r2SCAN+D4 predicts that boron nitride (BN) (P-3c1) has a barrier height for layer gliding of 0.05 meV/Å² and an interlayer sliding barrier (at the harder gap if there are two) of 1.04 meV/Å².